First-principles data

According to r2SCAN shifted to the HSE06 gap+SOC, BiIn2GaS6 (C2/c) has a theoretical absorption onset relative to the band gap of 0.14 eV, an E_onset (direct absorption, α = 10/μm) of 2.32 eV, a direct-transition absorption coefficient α(589 nm) of 1.6 per μm and a theoretical maximum power conversion efficiency of a 0.5 μm thick solar cell from direct absorption of 19.6 %.

According to WC, CaBi2Ta2O9 (I4/mmm) has a theoretical smallest direct gap of 2.634 eV.

According to r2SCAN+SOC, WBaN3 (C2/m, no. 12) (remark: The undoped crystal's own electrons and holes change the coefficient by 10 μV/K or more up to 10¹⁸ per cm³ at 900 K, and the second set's often at heavier doping and lower temperature too. Those values hang on the gap, and on giving electrons and holes the same relaxation time. r2SCAN usually makes a gap too narrow. HSE06 gives these bands a gap of 2.02 eV) has a Seebeck coefficient S of the undoped material in its most conductive direction at 900 K of -416 μV/K, an intrinsic thermopower along the second most conductive direction at 900 K of 680 μV/K and a 900 K undoped thermopower along the axis of third-highest σ of 556 μV/K.

At the mBEEF level, CrV3C4 (P4/mmm, no. 123) shows a heat of formation of -0.26 eV/atom.

At the DFT (r2SCAN) level, TaPt8Ga2 (C2/m) shows an electric field gradient (EFG) V_zz at tantalum nuclei of -7.15 ×10²¹ V/m², a Ta quadrupolar asymmetry parameter η_Q of 0.87, a magnitude of e²qQ/h at the Ta site of 548 MHz, a frequency of the uppermost Ta NQR line of 108 MHz, an electric field gradient (EFG) V_zz at gallium nuclei of 5.00 ×10²¹ V/m² and a Ga quadrupolar asymmetry parameter η_Q of 0.61.

According to DFT (PBEsol), W2InCuS8 (C2/c, no. 15) has a ρ of 5.171 g cm⁻³, a mean nearest-neighbour distance of 2.287 Å, a cell parameter a of 11.48 Å, a b of 15.58 Å, a unit cell dimension c of 5.857 Å and a β angle of the conventional unit cell of 100.2 deg.

At the r2SCAN+U level, InCrB2O6 (R-3, no. 148) shows an elastic constant C15 of -3.2 GPa.

At the DFT (r2SCAN) level, KH2F8As (C2/m, no. 12) shows a shortest H–F distance of 0.95 Å, a shortest As–F distance of 1.74 Å and a shortest K–F distance of 2.75 Å.

At the r2SCAN+rVV10 level, ordered Ir2Te0.5Se2.5 (P2_12_12, no. 18) shows a magnetic moment of 0.00 μB per atom.

At the DFT (PBEsol) level, Pd2Au3NiCr2 (Fmmm, no. 69) shows a bulk modulus of 178 GPa.

According to DFT (r2SCAN), FeCo2PdN (P4/mmm) has a log-log slope of magnetic moment versus volume of 0.61 and a bulk modulus of elasticity of 208 GPa.

At the HSE06+SOC level, NiPt2Ge (Fmmm, no. 69) shows an intrinsic Seebeck coefficient at 300 K of 20 μV/K, an intrinsic Seebeck coefficient at 600 K of 29 μV/K and an intrinsic Seebeck coefficient at 900 K of 22 μV/K.

According to r2SCAN shifted to the HSE06 gap, Sc3AgRb2F12 (R-3m, no. 166) has a long-wavelength limit of the optical refractive index n_∞ of 1.46, an ε_inf of 2.14, an index of refraction at 589 nm of 1.47, a long-wavelength Δn of 0.048, a birefringence Δn at 589 nm of 0.051 and an Abbe coefficient of 72.

According to r2SCAN+rVV10, ThPd2Cs2Te4 (C2/m, no. 12) has a Fermi-level density of states of 0.39 per eV per atom.

At the r2SCAN+rVV10 level, C18H10S2 (P2_1/c, no. 14) shows a formation energy relative to the convex hull of 143 meV atom⁻¹, an E_coh of 5.57 eV/atom and a ρ of 1.60 g cm⁻³.

At the r2SCAN+rVV10 level, Ga3N2O2F11 (C2/m, no. 12) shows a heat of formation of -2.11 eV/atom.